| Formula | Space group | Functional | Remark | Result |
|---|---|---|---|---|
| Ca₂PbSi₃O₉ | P1̄, triclinic | r2SCAN+rVV10 | - | volume of the conventional unit cell 387.3 Å³; number of atoms in the cell 30; volume per atom 12.91 Å³ |
| HgZn₄Se₂Te₃ | R3m, rhombohedral | MACE-MPA-0+D3(BJ) (machine-learned potential) | - | volume of the conventional unit cell (hexagonal axes, 30 atoms) 825.9 Å³ |
| Co3PtMn4 | Im-3m | HSE06 | doubtful | unit cell volume (16 atoms) 230.3 Å³; volume per atom 14.39 Å³ |
| Cd₂MgZnS₄ | P222₁, orthorhombic | MACE-MPA-0 (machine-learned potential) | - | volume of the conventional unit cell 380.6 Å³; number of atoms in the cell 16 |
| ZrSCl | Cmcm, orthorhombic | r2SCAN+rVV10 | - | cell volume V 279.6 Å³; number of formula units Z 4 |
| AlGaSbAs | Cm, monoclinic | r2SCAN | - | unit cell volume 415.8 Å³; number of atoms in the cell 16 |
| Pd₇Se₂ | P2₁/c, monoclinic | r2SCAN | - | cell volume V 284.6 Å³; number of atoms in the cell 18 |
| KNH2 | P21/m | rev-vdW-DF2 | - | conventional cell volume 104.8 Å³; number of formula units Z 2; volume per atom 13.10 Å³ |
| SnCd₃SSe₃ | R3m, rhombohedral | HSE06 | - | unit cell volume (hexagonal axes, Z = 3) 559.7 Å³ |
| SrMg2P2O8 | P-3 | r2SCAN+rVV10 | - | unit cell volume 184.2 Å³; number of formula units Z 1 |
| Ba₅Sb₄ | Cmce, orthorhombic | r2SCAN | - | unit cell volume 1498 Å³; number of formula units Z 4 |
| Ag₄SiGeO₆ | Cm, monoclinic | r2SCAN | - | cell volume (24 atoms) 329.3 Å³ |
| IrGe2 | P2/m | r2SCAN | - | cell volume 151.3 Å³; number of formula units Z 3 |
| Ba₈In₃Ga₂ | Cmmm, orthorhombic | r2SCAN | - | unit-cell volume (26 atoms) 1163 Å³ |
| Ta₂VMoO₆ | R3, rhombohedral | r2SCAN | - | volume of the unit cell (hexagonal axes, Z = 3) 331.6 Å³ |
| Ti (titanium) | Im3̄m, cubic | PBE | - | cell volume V 34.48 Å³; number of atoms in the cell 2 |
| ScInN₂ | C2/m, monoclinic | LDA | - | cell volume V 187.1 Å³; number of formula units Z 4; volume per atom 11.69 Å³ |
| Ruddlesden-Popper Ba₂ZrO₄ | - | LDA | - | conventional cell volume 226.4 Å³; number of atoms in the cell 14 |
| MnCu₅ | P2/m, monoclinic | MACE-MPA-0 (machine-learned potential) | - | unit cell volume (Z = 1) 74.64 Å³ |
| CsAg3S2 | C2/m | PBEsol | - | cell volume (24 atoms) 555.1 Å³; volume per atom 23.13 Å³ |
| CaNi6As4 | P-6m2 | r2SCAN | - | unit cell volume 150.4 Å³; number of formula units Z 1; volume per atom 13.67 Å³ |
| Ca2LaInSe4 | P2/m | SCAN | - | unit-cell volume (Z = 1) 227.8 Å³ |
| Ca₈Gd₁₅AuO₃₂ | C2/m, monoclinic | HSE06 | - | unit cell volume (Z = 2) 1836 Å³ |
| B4NP3 | R3m | PBE | - | unit cell volume (hexagonal axes, Z = 3) 249.1 Å³; volume per atom 10.38 Å³ |
| InB₃P₄ | Cm, monoclinic | r2SCAN | - | unit cell volume 234.9 Å³; number of atoms in the cell 16; volume per atom 14.68 Å³ |
| inverse Heusler Mn2CoSi | F-43m | PBEsol | - | unit cell volume (16 atoms) 170.8 Å³; volume per atom 10.67 Å³ |
| InAlSe2Te | Cm | rVV10 | - | conventional cell volume (Z = 2) 272.0 Å³; volume per atom 27.20 Å³ |
| La₃NAs₂ | Immm, orthorhombic | r2SCAN+SOC | - | conventional cell volume 310.5 Å³; number of formula units Z 2 |
| FeCoPtNi | Pmmm, orthorhombic | PBEsol | - | unit cell volume 47.66 Å³; number of atoms in the cell 4 |
| In3GaSc2P6 | C222 | PET-OMAD-S (machine-learned potential) | - | conventional cell volume (24 atoms) 589.3 Å³ |
| SrLa₂Te₂F₄ | I4/mmm, tetragonal | HSE06 | - | unit cell volume (18 atoms) 380.7 Å³ |
| Zn₃Cd₄SeTe₆ | Cm, monoclinic | PBEsol | - | volume of the unit cell (Z = 2) 853.8 Å³; volume per atom 30.49 Å³ |